Computed values

With r2SCAN+U, we obtain for CuGaCrO4 in P4122 an electron density-of-states effective mass of 4.7 mₑ, a N_C (300 K) of 2.6e+20 per cm³, an energy of the next same-spin conduction band above the lowest conduction band of 0.00 eV, a hole effective mass of 11 mₑ, a hole density-of-states effective mass of 17 mₑ and a N_V (300 K) of 1.8e+21 per cm³. With r2SCAN+rVV10, we obtain for rhombohedral K4CdCl6 in R-3c an electron density-of-states effective mass of 0.52 mₑ, a N_C (300 K) of 9.4e+18 per cm³, an energy difference between the first and second conduction bands of 0.71 eV, a hole effective mass of 5.2 mₑ, a hole density-of-states effective mass of 8.9 mₑ and a N_V (300 K) of 6.7e+20 per cm³. Calculations on orthorhombic MgSn3Cl8 in C222 with r2SCAN+rVV10 yield an electron density-of-states effective mass of 0.70 mₑ, a N_C (300 K) of 1.5e+19 per cm³, an energy difference between the first and second conduction bands of 0.13 eV, a hole effective mass of 0.30 mₑ, a hole density-of-states effective mass of 0.67 mₑ and a N_V (300 K) of 1.4e+19 per cm³. Calculations on trigonal FeInIrO6 in P-31c with r2SCAN+U yield an electron density-of-states effective mass of 1.2 mₑ, a N_C (300 K) of 3.3e+19 per cm³, an energy of the next same-spin conduction band above the lowest conduction band of 0.17 eV, a hole effective mass of 3.2 mₑ, a hole density-of-states effective mass of 4.6 mₑ and a N_V (300 K) of 2.5e+20 per cm³. With r2SCAN+rVV10, we obtain for triclinic C38H36 in P-1 an electron density-of-states effective mass of 6.0 mₑ, a N_C (300 K) of 3.7e+20 per cm³, an energy difference between the first and second conduction bands of 1.47 eV, a hole effective mass of 4.5 mₑ, a hole density-of-states effective mass of 4.2 mₑ and a N_V (300 K) of 2.1e+20 per cm³. Calculations on orthorhombic Li2CuN in Pnma with DFT (r2SCAN) yield an electron density-of-states effective mass of 0.29 mₑ, a N_C (300 K) of 3.9e+18 per cm³, an energy difference between the first and second conduction bands of 0.92 eV, a hole effective mass of 2.0 mₑ, a hole density-of-states effective mass of 4.9 mₑ and a N_V (300 K) of 2.7e+20 per cm³. Calculations on trigonal RbW2MoO8 in P-3m1 with r2SCAN+U yield an electron density-of-states effective mass of 3.4 mₑ, a N_C (300 K) of 1.6e+20 per cm³, an energy of the next same-spin conduction band above the lowest conduction band of 0.13 eV, a hole effective mass of 3.1 mₑ, a hole density-of-states effective mass of 7.7 mₑ and a N_V (300 K) of 5.4e+20 per cm³. Calculations on triclinic C18H9N5 in P-1 with r2SCAN+rVV10 yield an electron density-of-states effective mass of 10 mₑ, a N_C (300 K) of 8e+20 per cm³, an energy difference between the first and second conduction bands of 0.03 eV, a hole effective mass of 16 mₑ, a hole density-of-states effective mass of 9.4 mₑ and a N_V (300 K) of 7.2e+20 per cm³. With r2SCAN+U, we obtain for monoclinic Na2AgNiF6 in P21/c an electron density-of-states effective mass of 3.7 mₑ, a N_C (300 K) of 1.8e+20 per cm³, an energy of the next same-spin conduction band above the lowest conduction band of 0.00 eV, an exchange splitting between the conduction band minima of the two spin channels of 3.69 eV, a hole effective mass of 1.8 mₑ and a hole density-of-states effective mass of 1.5 mₑ. With r2SCAN+rVV10, we obtain for monoclinic Tl3PmTb2S6 in C2/m an electron density-of-states effective mass of 4.0 mₑ, a N_C (300 K) of 2e+20 per cm³, an energy difference between the first and second conduction bands of 0.01 eV, a hole effective mass of 0.36 mₑ, a hole density-of-states effective mass of 0.39 mₑ and a N_V (300 K) of 6e+18 per cm³. Calculations on cubic FrPaO3 in Pm-3m with DFT (r2SCAN) yield an electron density-of-states effective mass of 15 mₑ, a N_C (300 K) of 1.5e+21 per cm³, an energy difference between the first and second conduction bands of 0.11 eV, a hole effective mass of 0.98 mₑ, a hole density-of-states effective mass of 2.0 mₑ and a N_V (300 K) of 6.9e+19 per cm³. Calculations on monoclinic Rb2NiIO6 in C2/m with DFT (r2SCAN) yield an electron density-of-states effective mass of 10 mₑ, a N_C (300 K) of 8.1e+20 per cm³, an energy of the next same-spin conduction band above the lowest conduction band of 0.81 eV, a hole density-of-states effective mass of 22 mₑ, a N_V (300 K) of 2.6e+21 per cm³ and a splitting between the top valence band and the next same-spin band of 0.45 eV.